DFT results

antiperovskite Ni₃MgC was studied in GGA-PBE, where its total magnetic moment equals 0.00 μB per formula unit.

SrBaO₂ (space group R3̄m) was studied in r²SCAN, where its total magnetic moment equals 0.00 μB per formula unit.

Within HSE, CdNaP (space group P4/nmm) is found to have a total magnetic moment of 0.00 μB per formula unit.

Within r²SCAN, copper manganite (CuMn₂O₄) (space group Imma) is found to have a total magnetic moment of 3.00 μB per formula unit.

Within GGA-PBEsol, Cr₃Hf₂CN₄ (space group R3̄m) (remark: another spin order may be lower) is found to have a total magnetic moment of 7.07 μB per formula unit.

Within GGA-PBE, VTi₂Si₆ (space group C222) is found to have a total magnetic moment of 0.00 μB per formula unit.

Within r²SCAN, VZr₂YO₈ (space group I4̄) is found to have a total magnetic moment of 0.00 μB per formula unit.

Ta₇TlO₁₉ (space group P6̄c2) was studied in r²SCAN, where its total magnetic moment equals 0.00 μB per formula unit.

Within N12-SX, CrMn3Te8 (space group R-3m) is found to have a total magnetic moment of 11.51 μB per formula unit.

Within optB86b-vdW, Cu₂RuAl₃Co₂ (space group I4mm) (remark: another spin order may be lower) is found to have a total magnetic moment of 1.72 μB per formula unit.

Mg3(SeO4)2F2 (space group P21/c) was studied in HSE, where its total magnetic moment equals 0.00 μB per formula unit.

Within GGA-PBEsol, rammelsbergite (nickel diarsenide) (space group Pnnm) is found to have a total magnetic moment of 0.00 μB per formula unit.

Within r2SCAN+rVV10, silver hexafluorotantalate (AgTaF₆) (space group P4₂/mcm) is found to have a total magnetic moment of 0.00 μB per formula unit.

Within GGA-PBEsol, SnCrO₃ (space group R3) (remark: not the ground state) is found to have a total magnetic moment of 0.01 μB per formula unit.

Within r2SCAN+rVV10, BaCs₂Te₂ (space group Ibam) is found to have a total magnetic moment of 0.00 μB per formula unit.

CdNi2O4 (space group Fd-3m) was studied in LDA (remark: another spin order may be lower), where its total magnetic moment equals 1.83 μB per formula unit.